Simulation summary

GaPSe2S2 [P1]
functional: r2SCAN and r2SCAN+rVV10
remark: signs depend on the cell's orientation
ions' part of the Pockels coefficient (r41): -1.44 pm/V
ions' part of the Pockels coefficient (r52): -1.36 pm/V
ions' part of the Pockels coefficient (r63): -0.56 pm/V
ions' part of the Pockels coefficient (r51): 0.51 pm/V
ions' part of the Pockels coefficient (r13): 0.26 pm/V
ions' part of the Pockels coefficient (r11): -0.72 pm/V

CaLaGa3S7 [P21]
functional: DFT (r2SCAN)
remark: signs depend on the cell's orientation
ions' part of the Pockels coefficient (r63): 1.33 pm/V
ions' part of the Pockels coefficient (r52): 0.72 pm/V
ions' part of the Pockels coefficient (r32): -0.22 pm/V
ions' part of the Pockels coefficient (r43): -0.22 pm/V
ions' part of the Pockels coefficient (r12): -0.47 pm/V
ions' part of the Pockels coefficient (r22): -0.21 pm/V